First-principles data

Ca2LaNbO6 (Pc), Zr on La's site
functional: r2SCAN with HSE06 band edges
remark: further charges may be stable
number of unpaired electrons in the +1 charge state: 0.00
number of unpaired electrons in the 0 charge state: 1

monoclinic SrCa2Ni (C2/m, No. 12)
functional: r²SCAN
remark: metallic, and in good metals electrons carry most of the heat
ratio of bulk modulus to shear modulus: 1.92
longitudinal sound velocity vL: 3.57 km s⁻¹
transverse elastic wave velocity vt: 1.98 km s⁻¹
mean sound velocity vm: 2.20 km s⁻¹
ΘD: 203 K
amorphous limit of the lattice thermal conductivity: 0.40 W m⁻¹ K⁻¹

PtIn2 (Fm-3m), Cd substituting for Pt, 25% Cd
functional: MS0
density of states N(E) averaged over approximately EF ± 0.4 eV: 0.379 states/eV per atom

monoclinic C14H12N2NiO4 (P21/c, No. 14)
functional: r2SCAN+rVV10
average QTAIM charge of N: -0.69 e
average QTAIM charge of H: 0.16 e
average QTAIM charge of Ni: 1.07 e
average QTAIM charge of C: 0.17 e
average QTAIM charge of O: -0.97 e

Ba4Nb14O23 (Cmmm)
functional: GGA-PBEsol
intrinsic resistivity at 300 K: 71 micro-ohm cm

monoclinic CaY2HfAs4 (P2/m, No. 10)
functional: r²SCAN
ρλ along the worst axis: 74.8 ×10⁻¹⁶ Ω m²

tetragonal Tl3BiTe4 (I4/mmm, No. 139)
functional: r²SCAN
formation enthalpy: -0.3 eV atom⁻¹

RbNa2BO3 (Pmmn), Ba on Rb's site, in the growth that favours it most
functional: r2SCAN with HSE06 band edges
remark: further charges may be stable
energy of formation for net charge +1 with the electron chemical potential at the VBM: -2.36 eV

YPtAl11 (C2/m)
functional: r²SCAN
density of electronic states at εF: 0.44 per eV per atom

triclinic C12H16B2CaO6 (P-1, No. 2)
functional: r2SCAN+rVV10
elastic stiffness constant C11: 21.7 GPa
elastic stiffness constant C12: 17.1 GPa
elastic stiffness constant C13: 9.1 GPa
elastic stiffness constant C22: 34.5 GPa
elastic stiffness constant C23: 10.7 GPa
elastic stiffness constant C33: 37.8 GPa

rhombohedral Ag3Sc3HfTe8 (R-3m, No. 166)
functional: r2SCAN+rVV10
E_above_hull: 61 meV/atom
cohesive energy of the solid: 4.14 eV atom⁻¹
density: 6.59 g/cc
ΔEf with SOC: -0.871 eV atom⁻¹

Zr3O(11-23) deposited on NbC(100)
functional: r2SCAN+rVV10
work of separation per unit area: 3.62 J/m2
minimum interfacial distance: 2.22 Å
CPD: 0.12 eV

orthorhombic CaPtO3 (Pnma, No. 62)
functional: r²SCAN
max. phonon frequency: 656 cm^-1
highest LO phonon frequency at Γ: 656 cm^-1
phonon band centre: 347 cm^-1
Debye temperature from the mean phonon frequency: 666 K
largest gap in the vibrational density of states (VDOS): 25 cm^-1
ZPE: 64.5 meV/atom

hexagonal LaCo6Si6 (P6/mmm, No. 191)
functional: r²SCAN
remark: metallic, and in good metals electrons carry most of the heat
ratio of bulk modulus to shear modulus: 1.72
longitudinal sound velocity vL: 6.99 km s⁻¹
transverse elastic wave velocity vt: 4.00 km s⁻¹
mean sound velocity vm: 4.44 km s⁻¹
ΘD: 568 K
amorphous limit of the lattice thermal conductivity: 1.5 W m⁻¹ K⁻¹

rhombohedral Ca2Y2Au3 (R-3m, No. 166)
functional: r²SCAN
plasma energy ħω_p: 3.47 eV
vF,rms: 4.08 ×10⁵ m/s
ρλ: 18.0 ×10⁻¹⁶ Ω m²
lowest plasma frequency ωp: 3.00 eV
maximum plasma energy ħω_p: 4.25 eV
ρ0λ along the best axis: 12.4 ×10⁻¹⁶ Ω m²

La2TiO5(001) deposited on NdAlO3(10-14)
functional: r2SCAN+rVV10
minimum interfacial distance: 1.92 Å
interfacial dipole shift: -1.50 eV